{"formula": "Be8CoIrAl2", "sg": "P-4m2", "case": "under uniaxial strain of -0.5% in the [100] direction", "xc": "r²SCAN", "c-axis length [Å]": 12.04, "crystal density [g/cm3]": 5.758, "mean NN distance [Å]": 2.227, "minimum distance from Al to its nearest neighbors [Å]": 2.455, "longest Al bond length in the first coordination shell [Å]": 2.640, "average lateral strain [%]": 0.062}
{"formula": "AlB2-type ScB2", "sg": "P6/mmm", "case": "Sc 2p3/2 photoelectron line", "xc": "HSE06", "BE relative to EF [eV]": 397.57}
{"formula": "La3CuGeS7", "sg": "P6_3", "case": "Mg atom occupying a Cu lattice site, at the allowed chemical potentials that minimize its formation energy", "xc": "r2SCAN with HSE06 band edges", "midgap formation energy [eV]": 0.54}
{"formula": "CeAgAl3", "sg": "I4mm", "xc": "r²SCAN", "per-atom electron population of the occupied Ce(5d) states": 2.3, "normalized first moment of the occupied Ce 5d projected density of states about EF [eV]": -2.09, "per-atom electron population of the occupied Ce(4f) states": 1.1, "normalized first moment of the occupied Ce 4f projected density of states about EF [eV]": -0.39, "per-atom electron population of the occupied Ag(4d) states": 9.7, "normalized first moment of the occupied Ag 4d projected density of states about EF [eV]": -5.91}
{"formula": "Cu4OF5", "sg": "Pmn2_1", "xc": "HSE06", "calculated Eg^dir [eV]": 0.41}
{"formula": "CeCo4B4-type LuRh4B4", "xc": "r²SCAN", "shortest B–B bond length [Å]": 1.80, "first-neighbor distance r(Rh–B) [Å]": 2.18, "first-neighbor distance r(Lu–Rh) [Å]": 2.92}
{"formula": "Pd2Ag", "sg": "C2/m", "xc": "r²SCAN", "single-crystal elastic constant C11 [GPa]": 219, "single-crystal elastic constant C12 [GPa]": 105, "single-crystal elastic constant C13 [GPa]": 128, "single-crystal elastic constant C22 [GPa]": 236, "single-crystal elastic constant C23 [GPa]": 117, "single-crystal elastic constant C33 [GPa]": 210}
{"formula": "Al(100)/NaF(100) interface", "xc": "r2SCAN+rVV10 with HSE06 band edges", "remark": "this method failed a lab check: a barrier's change between two metals on one substrate", "Schottky barrier Φn [eV]": 2.76, "Schottky barrier Φp [eV]": 6.08}
{"formula": "villiaumite (NaF)", "experiment": "bulk modulus 46.48 GPa (NaCl structure, ultrasonic)", "xc": "vdW-DF3-opt2", "bulk modulus B [GPa]": 50}
{"formula": "InIrBr6", "sg": "C2", "xc": "r2SCAN+rVV10", "hole effective mass at 2° from the normal to the bc plane [m_e]": 1.1, "hole mass 2° off the c-axis [m_e]": 1.6, "effective mass of holes in the b direction [m_e]": 12}
{"formula": "Na2Ga2GeO6", "sg": "C2/m", "case": "vacant Ge site", "xc": "r2SCAN with HSE06 band edges", "remark": "further charges may be stable", "photoluminescence linewidth at 300 K for recombination of a conduction-band electron with the defect in charge state +1 [eV]": 0.72}
{"formula": "Cs2HfO3", "sg": "Pnma", "case": "(101) face", "xc": "r2SCAN+rVV10", "surface ionization energy [eV]": 2.84}
{"formula": "RbCrVO3F3", "sg": "Pnma", "xc": "r2SCAN+U", "cell volume per atom [Å^3/atom]": 13.8}
{"formula": "Fe2IrZn", "sg": "P4/mmm", "xc": "r²SCAN", "ωp [eV]": 5.56, "r.m.s. Fermi speed [×10⁵ m/s]": 5.86, "product of resistivity and mean free path [×10⁻¹⁶ Ω m²]": 10.9, "ωp,min [eV]": 4.78, "maximum plasma frequency [eV]": 5.91, "resistivity–mean free path product along the best axis [×10⁻¹⁶ Ω m²]": 9.84}
{"formula": "Rb3TiF7", "sg": "P4/mbm", "case": "conduction-band electrons", "xc": "HSE06 + SOC", "remark": "The electrons are so heavy that they may hop rather than move in bands, which the calculation assumes", "Seebeck coefficient α for a doping density of 1e+18/cm³ at 300 K [uV/K]": -847, "Seebeck coefficient α for a doping density of 1e+19/cm³ at 300 K [uV/K]": -648, "Seebeck coefficient α for a doping density of 1e+20/cm³ at 300 K [uV/K]": -450, "Seebeck coefficient α for a doping density of 1e+21/cm³ at 300 K [uV/K]": -252}
{"formula": "Hf2Al3Ge2", "sg": "C2/m", "xc": "r²SCAN", "absorptive part of the interband relative permittivity at 0.5 eV": 41, "absorptive part of the interband relative permittivity at 0.75 eV": 39, "absorptive part of the interband relative permittivity at 1 eV": 37, "absorptive part of the interband relative permittivity at 1.25 eV": 28, "absorptive part of the interband relative permittivity at 1.5 eV": 31, "absorptive part of the interband relative permittivity at 2 eV": 28}
{"formula": "ordered LaMg0.5Zn1.5Pd2", "sg": "P-4m2", "xc": "r²SCAN", "ε1 at 633 nm": -7.9, "ε2 at 633 nm": 11}
{"formula": "KScGe2Br8", "sg": "P-1", "xc": "r2SCAN+rVV10", "exfoliation energy of the unrelaxed monolayer [meV Å⁻²]": 18.5, "layer-to-layer distance in the crystal [Å]": 7.34, "nearest atom-pair distance across the interlayer gap [Å]": 3.30}
{"formula": "C15H13ClN2O3", "sg": "P-1", "xc": "r2SCAN+rVV10 shifted to the HSE06 gap", "photon energy hν at the 1 per micron onset of direct absorption [eV]": 2.97, "calculated absorption onset energy minus bandgap [eV]": 0.19, "photon energy hν at the 10 per micron onset of direct absorption [eV]": 3.10, "absorption coefficient at 589 nm from direct transitions [per μm]": 0.00, "ideal solar cell efficiency for a 0.5 μm thick absorber with direct absorption only [%]": 4.7}
{"formula": "Hf2TiNi2Pd2As4", "sg": "Pm", "xc": "r²SCAN", "first-neighbor distance r(Ni–As) [Å]": 2.35, "first-neighbor distance r(Pd–As) [Å]": 2.49, "first-neighbor distance r(Ti–As) [Å]": 2.55, "first-neighbor distance r(Hf–As) [Å]": 2.73}
{"formula": "Sr2ThH8", "sg": "Immm", "xc": "r²SCAN", "cell volume per atom [Å^3/atom]": 12.0}
{"formula": "CaLaBiTe", "sg": "R3m", "xc": "r2SCAN + SOC", "remark": "The undoped crystal's own electrons and holes change the coefficient by 10 μV/K or more up to 10¹⁹ per cm³ at 300 K, up to 10¹⁹ at 600 K and up to 10²⁰ at 900 K, and the second set's often at heavier doping and lower temperature too. Those values, of which some even have their sign reversed, hang on the gap, and on giving electrons and holes the same relaxation time. r2SCAN usually makes a gap too narrow. HSE06 gives these bands a gap of 0.14 eV", "intrinsic conductivity normalised by the relaxation time τ at 300 K [×10¹⁸ per Ω m s]": 0.17, "intrinsic conductivity normalised by the relaxation time τ at 600 K [×10¹⁸ per Ω m s]": 1.5, "intrinsic conductivity normalised by the relaxation time τ at 900 K [×10¹⁸ per Ω m s]": 3.9}
{"formula": "Ti5Fe4Al", "sg": "P4/mmm", "xc": "r²SCAN", "average interband contribution to Im(ε) in the 800–2500 nm range": 36}
{"formula": "LiNb3O8", "sg": "C2/c", "xc": "r²SCAN", "electron band mass [m_e]": 1.60}